Simulation summary

Formula, Symmetry, Method, Result
willemite-II Si₃N₄, -, PBEsol, cell volume V (Z = 4) 271.7 Å³
Ra3Ti3O8, P-1, r2SCAN+U, cell volume V (Z = 1) 208.0 Å³; volume per atom 14.86 Å³
monoclinic HfZrSe₃Te, Pm, rev-vdW-DF2, unit cell volume 158.4 Å³; number of atoms in the cell 6
tetragonal PdPt₉Cu₂, P4/mmm, r2SCAN, unit cell volume 175.9 Å³; number of formula units Z 1
Mg2RuGa3, R-3m, MS-PBEl, unit-cell volume (hexagonal axes) 296.5 Å³; number of atoms in the cell 18
trigonal Ge₃B₇As₃N₇, P3̄, r2SCAN, unit cell volume 588.8 Å³; number of formula units Z 2
LuZrPd2, Pmmn, r2SCAN, conventional cell volume (Z = 2) 159.0 Å³; volume per atom 19.88 Å³
monoclinic Co₄Ni₈Ga, C2/m, r2SCAN, unit-cell volume (26 atoms) 280.0 Å³; volume per atom 10.77 Å³
tetragonal CaLa₅Y₄, P4/mmm, r2SCAN, unit-cell volume (10 atoms) 370.9 Å³
tetragonal SnPbSeTe, P4/mmm, r2SCAN, unit cell volume 125.2 Å³; number of formula units Z 1
NaSbO2, C2/c, r2SCAN, volume of the unit cell 569.6 Å³; number of formula units Z 8
hexagonal Zn₅Ga, P6̄2m, PBEsol, unit-cell volume (Z = 1) 88.80 Å³; volume per atom 14.80 Å³